compound	symmetry	case	functional	remark	result
MnFe	Pmmn	-	r2SCAN meta-GGA	-	real permittivity ε′ at 633 nm -0.71; imaginary part of the dielectric function at 633 nm 26
Rb<sub>2</sub>KHg<sub>2</sub>F<sub>7</sub>	I4/mmm	-	HSE06 hybrid DFT	-	calculated direct band gap 4.66 eV; calculated E<sub>gap</sub> with SO coupling 2.90 eV; calculated min. direct gap (incl. SOC) 4.54 eV
TaRhCu<sub>2</sub>	I-4m2	-	r2SCAN meta-GGA	-	atomic volume 13.5 Å^3/atom
AuAg<sub>5</sub>In<sub>2</sub>	Pbam	Cu<sub>Ag</sub> (site 3 of 3), sublattice concentration 1/20	DFT (PBEsol)	-	electronic density of states near the Fermi level (within about 0.4 eV) 0.286 states/eV per atom
Zr3Te4	C2/m	-	r2SCAN+rVV10	-	DOS at the Fermi level (SOC included) 0.51 per eV per atom
KFeZrS<sub>3</sub>	Cmcm	-	r2SCAN meta-GGA	-	E<sub>form</sub> -1.44 eV per atom
AlInN2	P3m1	-	DFT-LDA	-	polycrystalline transverse sound velocity 3.778 km/s; Θ<sub>D</sub> (elastic) 538.7 K
SrScIn<sub>2</sub>	Pmma	-	r2SCAN meta-GGA	-	Sr-site V<sub>zz</sub> -2.55 ×10²¹ V/m²; η<sub>Q</sub>(Sr) 0.51; absolute value of eQV_zz/h at the strontium nucleus 18.8 MHz; highest-frequency Sr NQR line 3.06 MHz; Sc-site V<sub>zz</sub> 2.61 ×10²¹ V/m²; η<sub>Q</sub>(Sc) 0.02
IrPd<sub>2</sub>Zn<sub>8</sub>	Immm	-	r2SCAN meta-GGA	-	R at λ = 450 nm 48 %; R at λ = 550 nm 56 %; R at λ = 633 nm 59 %; R at λ = 650 nm 59 %
Mg<sub>3</sub>ZnO<sub>4</sub>	R-3m	-	r2SCAN meta-GGA	-	K/μ 1.56; v<sub>l</sub> 8.47 km/s; transverse speed of sound 4.98 km/s; v<sub>m</sub> 5.52 km/s; Θ<sub>D</sub> 779 K; lower limit of lattice thermal conductivity 2.3 W/mK
HfZn<sub>2</sub>As<sub>2</sub>I<sub>2</sub>	P-3m1	-	r2SCAN meta-GGA	-	E<sub>form</sub> -0.57 eV per atom
PdCu<sub>6</sub>Zn<sub>2</sub>	Immm	-	r2SCAN meta-GGA	-	average volume of palladium atoms by Bader partitioning 15.4 Å^3; average volume of copper atoms by Bader partitioning 11.9 Å^3; average volume of zinc atoms by Bader partitioning 12.0 Å^3
NiPdF<sub>6</sub>	R-3	-	HSE06 hybrid DFT	-	maximum absolute site-projected moment within Ni spheres 1.75 μ_B
Zn2V4O9	P-1	-	r2SCAN+U	-	Curie point T<sub>c</sub> 140 K; T<sub>MFA</sub> 450 K; Curie–Weiss temperature 346 K; spin-wave bandwidth 320 meV
58.5ZrO<sub>2</sub>–15.2Ta<sub>2</sub>O<sub>5</sub>–19.5SiO<sub>2</sub>–6.7Y<sub>2</sub>O<sub>3</sub> glass (mol%)	-	-	r2SCAN meta-GGA	a learned potential made the glass	static relative permittivity 18.062
Cu<sub>3</sub>ScS<sub>3</sub>	R-3	-	r2SCAN meta-GGA	-	high-frequency edge of the phonon DOS 355 cm⁻¹; highest Γ-point LO phonon wavenumber 340 cm⁻¹; arithmetic mean of the phonon frequencies 184 cm⁻¹; Debye temperature from the mean lattice vibrational frequency 353 K; maximum phonon gap 31 cm⁻¹; E<sub>ZPE</sub> 34.3 meV per atom
Ti<sub>2</sub>Co<sub>2</sub>Ag	P4/mbm	-	r2SCAN with spin–orbit coupling	-	Ti orbital moment for magnetization along the c axis -0.003 μ_B; m<sub>orb</sub>(Ti) for M ∥ a -0.003 μ_B
CsSmMnSe<sub>3</sub>	Cmcm	for T = 600 K	r2SCAN+rVV10	-	median phonon mean free path for heat conduction 4.9 nm; κ-weighted median phonon speed 1.4 km/s; median τ<sub>ph</sub> (heat carriers) 3.9 ps
Heusler Ni<sub>2</sub>HfSn	-	-	r2SCAN meta-GGA	-	elastic constant C<sub>11</sub> 211 GPa; elastic constant C<sub>12</sub> 149 GPa; elastic constant C<sub>44</sub> 84.5 GPa
Mg<sub>3</sub>BiN	Pm-3m	-	r2SCAN with spin–orbit coupling	The undoped crystal's own electrons and holes change the coefficient by 10 μV/K or more up to 10¹⁸ per cm³ at 900 K, and the second set's often at heavier doping and lower temperature too. Those values hang on the gap, and on giving electrons and holes the same relaxation time. r2SCAN usually makes a gap too narrow. HSE06 gives these bands a gap of 0.80 eV	intrinsic thermopower at 600 K with a scattering rate proportional to the density of states -45 uV/K; intrinsic thermopower at 900 K with a scattering rate proportional to the density of states -62 uV/K
B	Pnnm	B<sub>i</sub>	r2SCAN with HSE06 band edges	further charges may be stable	ZPL energy for electron capture by the +2 charge state 1.73 eV; E<sub>rel</sub> (e⁻ capture at q = +2) 0.45 eV; E<sub>em</sub> (radiative e⁻ capture, initial charge +2) 1.28 eV
Ba<sub>3</sub>EuI<sub>8</sub>	I4/mmm	-	r2SCAN+rVV10	-	valence-band separation E<sub>v1</sub> − E<sub>v2</sub> within the VBM spin channel 0.03 eV; energy separation between the spin-up and spin-down valence-band maxima 2.01 eV
Ca2Ag6Sn	C2/m	-	r2SCAN meta-GGA	-	Ca-site V<sub>zz</sub> 0.44 ×10²¹ V/m²; η<sub>Q</sub>(Ca) 0.35; absolute value of eQV_zz/h at the calcium nucleus 0.435 MHz; highest-frequency Ca NQR line 0.092 MHz; Sn-site V<sub>zz</sub> 6.43 ×10²¹ V/m²; η<sub>Q</sub>(Sn) 0.67
Cs<sub>2</sub>HfO<sub>3</sub>	Cmcm	-	HSE06 hybrid DFT	-	calculated direct band gap 5.45 eV; calculated E<sub>gap</sub> with SO coupling 5.41 eV; calculated min. direct gap (incl. SOC) 5.45 eV